r2SCAN+rVV10 run on tetragonal CdGeAs2(101) on cubic PbSe(100) finished: work of separation (WoS) = 0.342 J/m^2, minimum interfacial distance = 2.76 Å, interface dipole (ID) = 0.172 eV
r2SCAN+rVV10 run on Ag2WSe4 (I-42m) finished: unit cell dimension a = 5.991 Å, lattice parameter c = 10.38 Å, density ρ = 6.379 g/cc, average nearest-neighbor distance = 2.439 Å
r2SCAN with HSE06 band edges run on BeSiAsP (Cc), Be-site vacancy (VBe) (remark: further charges may be stable) finished: number of unpaired spins in charge state +2 = 0.00, number of unpaired spins in charge state -1 = 1, number of unpaired spins in charge state -2 = 0.00
DFT (PBEsol) run on Nb4AuZnC2 (P-6m2), neutral Zn on the Au site (ZnAu), 32-atom supercell, referenced to the pure elements finished: ΔEf = 0.21 eV